First-principles data

## thortveitite-type Ge2O7Sc2, valence-band holes
HSE06 + spin-orbit coupling results
remark: The holes are so heavy that they may hop rather than move in bands, which the calculation assumes
thermopower S with 1e+18 carriers/cm³ at 600 K: 847 μV/K
thermopower S with 1e+19 carriers/cm³ at 600 K: 649 μV/K
thermopower S with 1e+20 carriers/cm³ at 600 K: 451 μV/K
thermopower S with 1e+21 carriers/cm³ at 600 K: 253 μV/K

## RbSbTl (C2/m)
r2SCAN+rVV10 results
Tl 6s projected DOS at the Fermi level (states/eV per Tl atom): 0.032
Tl 6p projected DOS at the Fermi level (states/eV per Tl atom): 0.14
Sb 5s projected DOS at the Fermi level (states/eV per Sb atom): 0.044
Sb 5p projected DOS at the Fermi level (states/eV per Sb atom): 0.23

## C2GaSeTi4 (P-6m2)
r2SCAN results
worst-axis resistivity scaling figure of merit ρ_0 × λ: 41.4 ×10⁻¹⁶ Ω m²

## ZrTi2Ag (P4/mmm)
PET-OMAD-S (machine-learned potential) results
compression modulus: 99 GPa

## CuLa2O6Ti (P21/c)
r2SCAN shifted to the HSE06 gap results
n_∞: 2.17
electronic contribution to the dielectric constant: 4.70
refractive index n (λ = 589 nm): 2.24
long-wavelength birefringence: 0.035
birefringence at 589 nm: 0.039
Abbe number (ν_d): 20

## C3H16F7N (P63)
r2SCAN+rVV10 results
energy above the hull (EAH): 53 meV/atom
cohesive energy: 3.65 eV/atom
ρ: 1.45 g cm⁻³

## wurtzite CdSe, As replacing Se, under the most favorable growth conditions for the defect
r2SCAN+rVV10 with HSE06 band edges results
defect formation energy at the valence band maximum (q = +3): 1.00 eV
defect formation energy at the valence band maximum (q = +2): 1.15 eV
defect formation energy at the valence band maximum (q = 0): 1.13 eV
defect formation energy at the valence band maximum (q = -1): 1.76 eV

## Ag2Br6CdNa2 (C2/m)
r2SCAN+rVV10 results
ΔH_f: -1.1 eV/atom

## Ba3Cs23F48GdNi4 (P1)
r2SCAN+U results
ρ: 4.41 g cm⁻³
energy above the convex hull of competing phases: 39 meV/atom

## Cd4STe4Zn (Cm), neutral Te vacancy defect (site 2 of 4), 30-atom supercell, referenced to the pure elements
HSE06 results
remark: doubtful: it includes the strain energy of another functional's geometry
ΔE_f: 2.6 eV

## beta-O4SiSr2, Sr self-interstitial
r2SCAN with HSE06 band edges results
remark: further charges may be stable
unpaired-spin count for q = +2: 0.00
unpaired-spin count for q = +1: 1
unpaired-spin count for q = 0: 0.00

## F6MgPb (R-3)
r2SCAN results
C15: -3.6 GPa

## Co3Ga2Ta (P-3m1), wavelength: 555, thickness: 200
PBEsol, for the best-conducting or the mean polarisation results
remark: above a zero of ε1 at 0.31 eV that is too damped to count
ħω_p of the lowest plasmon (most conductive polarisation or polarisation average): 19.39 eV

## InPtSn (F-43m)
r2SCAN results
volume: 22 Å3/atom

## BaFGeIn (P4/nmm)
r2SCAN + spin-orbit coupling results
remark: The undoped crystal's own electrons and holes change the coefficient by 10 μV/K or more up to 10²⁰ per cm³ at 300 K, up to 10²¹ at 600 K and up to 10²¹ at 900 K, and the second set's often at heavier doping and lower temperature too. Those values, of which some even have their sign reversed, hang on the overlap, and on giving electrons and holes the same relaxation time. r2SCAN can close a real gap. HSE06 gives these bands no gap
intrinsic carrier concentration n_i at T = 300 K: 2e+20 cm^-3
intrinsic carrier concentration n_i at T = 600 K: 2.7e+20 cm^-3
intrinsic carrier concentration n_i at T = 900 K: 3.5e+20 cm^-3

## CrF6In2 (P-1)
r2SCAN+U results
shortest Cr–F bond length: 1.95 Å
shortest In–F bond length: 2.09 Å